compound  case  theory  formation energy with Fermi level in mid gap [eV]
α-La$_2$WO$_6$  point defect $\mathrm{Yb_{La}}$, 2a position (0, 0.04, 0), optimal growth conditions for forming this defect  r²SCAN with HSE06 band edges  -0.04